First-principles data

Sr5Ge3 in I4/mcm / r²SCAN / second-order elastic constant C11 65.0 GPa / second-order elastic constant C12 15.4 GPa / second-order elastic constant C13 21.0 GPa / second-order elastic constant C33 49.0 GPa / second-order elastic constant C44 22.6 GPa / second-order elastic constant C66 31.5 GPa
Fe2O5Te in #14 / r2SCAN+U / second-order elastic constant C11 197 GPa / second-order elastic constant C12 59.9 GPa / second-order elastic constant C13 68.6 GPa / second-order elastic constant C22 166 GPa / second-order elastic constant C23 51.3 GPa / second-order elastic constant C33 208 GPa